## Y3AgAu2Cu3In3 (Imm2)
DFT-PBEsol results
bulk modulus: 99 GPa

## TiV2O4 (P-1)
r²SCAN+U results
bulk modulus: 166 GPa